First-principles data

At the GGA-PBE level, L12 YPd3 (Pm-3m) shows a net spin moment of 0.0 μB/atom. At the r²SCAN level, orthorhombic CoFeGe2Mg2 (#72) shows a net spin moment of 0.2 μB/atom. At the HSE06+D3 level, heazlewoodite (Ni3S2) (remark: D3 may have made this false) shows a net spin moment of 0.0 μB/atom. At the r²SCAN level, orthorhombic FeTa4W3 (#47) shows a net spin moment of 0.0 μB/atom. According to r²SCAN, monoclinic RuSc5 (#12) has a net spin moment of 0.0 μB/atom. According to PBEsol+U, monoclinic GdO4Sb (#13) has a net spin moment of 1.2 μB/atom. According to r2SCAN+U, Li2CuFeRh4O9 (Cm) has a net spin moment of 0.0 μB/atom. According to r2SCAN+rVV10, cubic InPdSb (#216) has a net spin moment of 0.0 μB/atom. At the r2SCAN+rVV10 level, orthorhombic O5Pb2Ti (#71) (remark: the magnetic order is undecided) shows a net spin moment of 0.1 μB/atom. At the r²SCAN level, LiSc3Pu3S8 (R-3m) shows a net spin moment of 0.0 μB/atom. According to r²SCAN, Y2TiInN (P4/mmm) has a net spin moment of 0.4 μB/atom. According to r²SCAN, hexagonal BLa7 (#194) (remark: the magnetic order is undecided) has a net spin moment of 0.1 μB/atom. According to r2SCAN+U, monoclinic F6MoSr (#12) has a net spin moment of 0.0 μB/atom. According to r2SCAN+rVV10, triclinic F7GaLi4 (#2) has a net spin moment of 0.0 μB/atom. At the r²SCAN level, tetragonal Ge2LaPd2 (#139) shows a net spin moment of 0.0 μB/atom. At the r2SCAN+U level, tetragonal GeO4V (#109) shows a net spin moment of 0.0 μB/atom. At the r2SCAN+U level, orthorhombic Hf2NiO6 (#18) shows a net spin moment of 0.0 μB/atom. At the r²SCAN level, Mo2O7Y2 pyrochlore shows a net spin moment of 0.4 μB/atom. At the r²SCAN level, hexagonal CaFe6Ge6 (#191) shows a net spin moment of 0.0 μB/atom. At the HSE level, tetragonal BaO2 (I4/mmm) shows a net spin moment of 0.0 μB/atom. According to r2SCAN+U, tetragonal Co2Li2Na4O5 (#136) has a net spin moment of 0.0 μB/atom. At the r2SCAN+U level, tetragonal AlMg30MnO32 (#123) shows a net spin moment of 0.1 μB/atom. According to r2SCAN+U+rVV10, RbCuAsCl6 (C2) has a net spin moment of 0.1 μB/atom. At the r2SCAN+U level, monoclinic Ca2O6TiV (#12) shows a net spin moment of 0.0 μB/atom. According to r²SCAN, rhombohedral B6Ce4Fe3 (#166) has a net spin moment of 0.0 μB/atom. At the PBE0 level, ilmenite-type CoO3Ti (remark: in its own antiferromagnetic order) shows a net spin moment of 0.0 μB/atom. According to r2SCAN+rVV10, hexagonal Fe3RuSc2 (#194) has a net spin moment of 1.0 μB/atom. At the r²SCAN level, monoclinic Mn3Pt7 (#12) shows a net spin moment of 0.0 μB/atom. According to r2SCAN+rVV10, monoclinic BaO8PuTe2 (#12) has a net spin moment of 0.2 μB/atom. According to r2SCAN+rVV10, tetragonal Al4MnSe8Zn (#81) has a net spin moment of 0.0 μB/atom. At the r2SCAN+rVV10 level, rhombohedral ordered Sn0.8Si0.2Te (#160) shows a net spin moment of 0.0 μB/atom. According to r2SCAN+rVV10, orthorhombic Pd3SbSn2 (#63) has a net spin moment of 0.0 μB/atom.